First-principles data

| Compound | Symmetry | System | Method | Remark | Result | experiment |
|---|---|---|---|---|---|---|
| ordered Mg$_{0.5}$Cd$_{0.5}$Se | R$\bar{3}$m, no. 166 | - | GLLB-SC | doubtful | hole mass (harmonic mean over directions) 0.992 m_e | - |
| SrMg$_{2}$N$_{2}$ (strontium magnesium nitride) | P$\bar{3}$m1, no. 164 | +0.8% (0001) biaxial strain | DFT-PBEsol | - | hole mass (harmonic mean over directions) 0.416 m_e; shear modulus (Hill average) 72.57 GPa; Young's modulus (Hill average) 173.3 GPa; elastic constant C11 186.5 GPa; elastic constant C12 46.02 GPa | - |
| Cu3La2AlO6 | C2/m | - | DFT-r2SCAN | - | hole mass (harmonic mean over directions) 2.446 m_e | - |
| monoclinic WO3 | P21/c | - | DFT-PBEsol | doubtful | hole mass (harmonic mean over directions) 1.848 m_e | - |
| wurtzite CdTe | P63mc | - | PBE+D3(BJ) | - | hole mass (harmonic mean over directions) 0.184 m_e | CdTe (F-43m): hole mass = 0.63 m_e |
| ordered Mg$_{0.5}$Zn$_{0.5}$S$_{0.5}$Se$_{0.5}$ | P3m1, no. 156 | at 3 gigapascals | revPBE | - | hole mass (harmonic mean over directions) 0.505 m_e | - |
| matlockite-type BaFBr | P4/nmm, no. 129 | - | GLLB-SC | - | hole mass (harmonic mean over directions) 1.240 m_e | - |
| pyrite FeS2 | Pa-3 | at 10 GPa | GLLB-SC | doubtful | hole mass (harmonic mean over directions) 1.930 m_e | - |
| GaCuS2 | P3m1 | - | LAK | - | hole mass (harmonic mean over directions) 0.875 m_e | GaCuS2 (phase not stated): hole mass = 0.69 m_e (average) |
| ceria (CeO2) | Fm-3m | -1.5% biaxial strain in the (001) plane | MS2 | doubtful | hole mass (harmonic mean over directions) 1.381 m_e | - |
| ordered Mg$_{0.5}$Zn$_{0.5}$Se | P3m1, no. 156 | - | PW91 | - | hole mass (harmonic mean over directions) 0.348 m_e | - |
| LuSbO$_{4}$ | P2$_{1}$2$_{1}$2, no. 18 | - | DFT-PBE | - | hole mass (harmonic mean over directions) 1.666 m_e; shear modulus (Hill average) 60.80 GPa; Young's modulus (Hill average) 160.7 GPa; Poisson's ratio (Hill average) 0.321; longitudinal speed of sound in a polycrystal 5.463 km/s | - |
| GaAl$_{2}$BN$_{4}$ | I$\bar{4}$2m, no. 121 | under biaxial strain of +1.6% in the (100) plane, other dimensions fixed | revTPSS | - | hole mass (harmonic mean over directions) 0.549 m_e; energy relative to the unstrained cell 7.149 meV/atom; mean in-plane stress, positive in tension 7.742 GPa | - |
| TiSiO4 | F-43m | at 4 GPa | DFT-r2SCAN | doubtful | hole mass (harmonic mean over directions) 1.645 m_e | - |
| layered hexagonal AlN | - | - | DFT-PBE | - | hole mass (harmonic mean over directions) 0.518 m_e | - |
| InAlP2 | P3m1 | -1.6% biaxial strain in the (0001) plane | GLLB-SC | - | hole mass (harmonic mean over directions) 0.357 m_e | - |
| GaB$_{2}$N$_{2}$P | P3m1, no. 156 | using the AlB$_{2}$N$_{2}$P cell parameters | DFT-PBEsol | - | hole mass (harmonic mean over directions) 0.372 m_e | - |
| ordered Cs$_{0.5}$Na$_{0.5}$F | R$\bar{3}$m, no. 166 | +1% (0001) biaxial strain | DFT-PBE | doubtful | hole mass (harmonic mean over directions) 2.304 m_e | - |
| ordered Sn$_{0.25}$Si$_{0.75}$C | P$\bar{4}$3m, no. 215 | - | DFT-PBEsol | - | hole mass (harmonic mean over directions) 0.598 m_e; shear modulus (Hill average) 147.7 GPa; Young's modulus (Hill average) 354.3 GPa; highest zone-centre vibration of the computed cell 781.9 cm⁻¹; energy of mixing from SiC and SnC in the F-43m structure 87.70 meV/atom; Poisson's ratio (Hill average) 0.199 | - |
| BN | P-6m2 | -3% biaxial strain in the (0001) plane | optB88-vdW | doubtful | hole mass (harmonic mean over directions) 0.890 m_e | - |
| ordered Mo$_{0.5}$W$_{0.5}$S$_{2}$ | C2/m, no. 12 | -1% (100) biaxial strain | PBE+D3(BJ) | - | hole mass (harmonic mean over directions) 0.736 m_e; energy relative to the unstrained cell 3.447 meV/atom; mean in-plane stress, positive in tension -3.036 GPa | - |
| In$_{6}$P$_{3}$As$_{2}$Sb | P$\bar{4}$m2, no. 115 | at 8 gigapascals | DFT-PBEsol | - | hole mass (harmonic mean over directions) 0.092 m_e | - |
| rock salt SrTe | Fm$\bar{3}$m, no. 225 | +1.6% (001) biaxial strain | GLLB-SC | - | hole mass (harmonic mean over directions) 0.423 m_e | - |
| BAlN$_{2}$ | P3m1, no. 156 | - | DFT-PBE | - | hole mass (harmonic mean over directions) 0.831 m_e | - |